{"formula": "monoclinic SrInClBr₂", "sg": "P2₁/m", "case": "(001) plane strained biaxially by -1.2%", "xc": "PBEsol", "lowest optical phonon at the zone centre (negative if imaginary) [cm⁻¹]": 26.62, "mean electronic relative permittivity": 4.124, "long-wavelength refractive index (mean over directions)": 2.031}
{"formula": "cubic AlP(111)A/rhombohedral RbLaO₂(0001) heterointerface, lattice match 3", "xc": "r2SCAN+rVV10 with HSE06 band edges", "valence offset (film less substrate) [eV]": -1.09, "conduction offset (film less substrate) [eV]": -3.57}